Calculated properties

Crystal  Symmetry  Functional  Remark  Result
Cs₂CrClBr₅  I4mm  SOGGA  another spin order may be lower  total magnetic moment 2.10 μB/formula unit
Ti₃Cr₂N₅  C2/m  DFT-LDA  another spin order may be lower  M_tot 3.87 μB per formula unit